Simulation summary

When Se on the As site (next to 1 Al and 3 Ga) in AlGaInAs₃ (P3m1, #156) (1 in 12) is calculated with r2SCAN, the a is 4.138 angstrom, the c lattice constant is 10.11 angstrom, the average distance from the dopant site to its 4 nearest neighbors is 2.597 angstrom and the volumetric strain based on volume per atom is 1.475 %.

When SnY₆P₂Se₃ (C2/m, #12) is calculated with r2SCAN, the elastic constant C44 is 74.4 GPa, the elastic constant C55 is 42.9 GPa, the elastic constant C66 is 39.2 GPa, the elastic constant C15 is 17.2 GPa, the elastic constant C25 is -7.9 GPa and the elastic constant C35 is -5.9 GPa.

We ran r2SCAN+rVV10 on Zn₃O₂Se (P2₁/c, #14) and found that its volume per atom is 14.9 A^3/atom.

When PbAl2O(BO3)2 (R32) is calculated with r2SCAN, the shear elastic modulus is 29 GPa and the Young's modulus is 80 GPa.

We ran r2SCAN on MgBa₂B₂S₆ (R-3m, #166) and found that its E_above_hull is 73 meV/atom, its atomization energy per atom is 4.70 eV atom⁻¹ and its calculated density is 3.43 g/cc.

We ran r2SCAN on CuFeZr₂ (P4/mmm, #123) and found that its reflectivity for light of wavelength 450 nm is 50 %, its reflectivity for light of wavelength 550 nm is 51 %, its reflectivity for light of wavelength 633 nm is 52 % and its reflectivity for light of wavelength 650 nm is 52 %.

When nickel bromate (Ni(BrO₃)₂) (P2₁, #4) (temperature: 300) is calculated with Boltzmann equation in PET-OMat, on a structure that the potential relaxed and DFT didn't (remark: without scattering by spins), the isotropic average of the lattice thermal conductivity κl at room temperature from MLP-based BTE calculations is 1.28 W/mK, the lattice thermal conductivity (LTC) along the highest-LTC direction, MLFF-based BTE, 300 K is 1.67 W/mK, the phonon thermal conductivity κph in the direction where it is lowest, from the Boltzmann equation with an ML potential at room temperature is 0.78 W/mK, the MLIP-based Boltzmann-transport lattice thermal conductivity anisotropy (highest/lowest direction) at room temperature is 2.15, the directionally averaged lattice thermal conductivity κL of the isotopically pure crystal at room temperature from the phonon BTE with an ML potential is 1.28 W/mK and the phonon thermal conductivity along a at room temperature from the BTE with MLIP force constants is 1.66 W/mK.

When OsSc₃C₄ (Immm, #71) is calculated with r2SCAN, the orbital-resolved DOS at EF for Sc 3d (eV⁻¹ per Sc atom) is 0.25, the orbital-resolved DOS at EF for Os 5d (eV⁻¹ per Os atom) is 0.57 and the orbital-resolved DOS at EF for C 2p (eV⁻¹ per C atom) is 0.21.

When Sc₁₀Ge₃Si₃ (P-62m, #189) is calculated with r2SCAN, the Drude plasma frequency is 1.7 eV, the rms Fermi velocity √⟨v_F²⟩ is 0.20 ×10⁶ m/s, the spin-summed density of states at the Fermi energy is 0.57 per eV per atom, the λ is 0.24, the λtr is 0.27 and the phonon energy ħω where cumulative λtr(ω) reaches λtr/2 is 22 meV.

When C₁₂H₁₂GdNaO₁₂ (C222₁, #20) is calculated with r2SCAN+rVV10, the calculated Eg is 3.05 eV.

When Pnma Pt3Ge2(100) on Fm-3m CaF2(111) is calculated with r2SCAN+rVV10, the shortest nearest-neighbor distance across the interface is 2.37 angstrom and the interface dipole is 0.874 eV.

We ran PBEsol+D3 on arsenic triselenide (As₂Se₃) (R-3m, #166) (+1.2% biaxial strain in the (0001) plane) and found that its calculated Eg is 0.23 eV. Experimentally, unstrained As2Se3 (amorphous) has an optical gap of 1.76 eV (298 K, Tauc gap).

We ran r2SCAN+rVV10 on HfAg₂Cs₂S₄ (C222, #21) (remark: without LO-TO splitting) and found that its highest phonon wavenumber at q = 0 (without LO–TO splitting) is 370 cm^-1.

When SrPd3Sn2 (P6/mmm) is calculated with r2SCAN, the dip position in the reflection spectrum is 540 nm and the minimum reflectance of the dip is 44 %.

We ran PBEsol on Cd₂TaTi₃C₂ (P3m1, #156) (on the lattice of Ti3TaIn2C2) and found that its K0 is 132 GPa.

When C₄H₆N₆O₃ (C2/c, #15) (-1.2% biaxial strain in the (001) plane) is calculated with rVV10 (remark: doubtful), the hole effective mass mh* harmonically averaged over directions is 3.780 m₀.

When a neutral O vacancy in Ba3SrBiO6 (R-3) (site 18f at 0.02 0.19 0.38, O-rich) is calculated with r2SCAN, the change in net magnetic moment is 0.0 μ_B.

When Na migration by the interstitial mechanism in SnO (P4/nmm) (tetragonal, charge +1) is calculated with r2SCAN, the Em in the (0 0 1) plane is 0.56 eV and the upper-bound migration barrier for 3D percolation is 1.32 eV.

We ran r2SCAN+rVV10 on Pm-3m ZrIr3(100) on Fm-3m Ni(100) and found that its work of separation is 4.99 J m-2, its shortest nearest-neighbor distance across the interface is 2.42 angstrom and its contact potential difference is -0.03 eV.

We ran r2SCAN on BiAuCa₄ (P2₁/m, #11) and found that its ε1 at 633 nm is -0.68 and its absorptive part ε2 of the complex permittivity for 633 nm light is 11.

We ran r2SCAN on IrNiMg₂Ge₂ (Ibam, #72) and found that its ε2 at 0.5 eV excluding the intraband (Drude) term is 83, its ε2 at 0.75 eV excluding the intraband (Drude) term is 37, its ε2 at 1 eV excluding the intraband (Drude) term is 21, its ε2 at 1.25 eV excluding the intraband (Drude) term is 14, its ε2 at 1.5 eV excluding the intraband (Drude) term is 14 and its ε2 at 2 eV excluding the intraband (Drude) term is 13.

When LaCuGe (P-6m2) is calculated with optPBE-vdW, the volume per atom is 22.5 A^3/atom.

When SrCo4Al8 (I4/mmm) is calculated with r2SCAN, the abs. cross section per particle volume (small sphere in water, 400–700 nm) is 13 μm²/μm³ and the abs. cross section per particle volume (small sphere in water, 700–1350 nm) is 5.7 μm²/μm³.

When the (0001) surface of NaC6 (P-6m2) is calculated with r2SCAN, the surface energy per unit area is 0.09 J m-2.

When melt-quenched amorphous Ga₂O₃-ZnO-In₂O₃-Al₂O₃ (23.3 mol% Ga₂O₃, 16.3 mol% In₂O₃ and 15.5 mol% Al₂O₃, balance ZnO) is calculated with r2SCAN+rVV10 (remark: a learned potential made the glass), the mass density (ρ) is 5.251 g/cc, the Young's modulus is 103.966 GPa, the average cation coordination number is 4.648, the mean bond length ⟨d⟩ is 1.964 angstrom and the E_form is -2.086 eV atom⁻¹.

We ran PET-OMat-S (machine-learned potential) on the (1 0 0) surface of NaCsTe (P4/nmm, #129) (7.9 Å film) and found that its surface energy per unit area is 0.25 J m-2.

We ran r2SCAN on Co2Ni3 (I4/mmm) and found that its fractional change in magnetic moment per fractional change in volume is 0.46 and its hydrostatic bulk modulus is 223 GPa.

We ran LDA (VWN) on PbNaSb (P6₃mc, #186) and found that its calculated Eg is 0.00 eV.

When zirconium pyroarsenate (ZrAs₂O₇) (C2/c, #15) is calculated with r2SCAN, the average Bader volume per Zr atom is 10.1 Å3, the average Bader volume per As atom is 7.6 Å3 and the average Bader volume per O atom is 16.7 Å3.

We ran r2SCAN+rVV10 on La₅P₄F (I4, #79) and found that its ε2 at 3 eV excluding the intraband (Drude) term is 6.7 and its ε2 at 5 eV excluding the intraband (Drude) term is 6.0.

When Mg2Rh5InB2 (P4/mbm) is calculated with r2SCAN, the unscreened intraband plasma energy is 4.05 eV, the lowest principal unscreened plasma frequency is 3.20 eV, the lowest plasmon energy ħω_pl is 16.38 eV, the percentage of solar radiation absorbed by an opaque slab is 44 %, the visible transmittance T_vis at a film thickness of 10 nm is 27 % and the spectral width of the indefinite-permittivity range is 0.00 eV.

We ran r2SCAN+rVV10 with HSE06 band edges on N on the Se site in Sr₄SeS₃ (C2/m, #12) and found that its (1+/0) charge transition level above the VBM is 0.60 eV, its (1+/0) charge transition level below the CBM is 2.68 eV, its (0/1-) charge transition level above the VBM is 1.61 eV and its (0/1-) charge transition level below the CBM is 1.67 eV.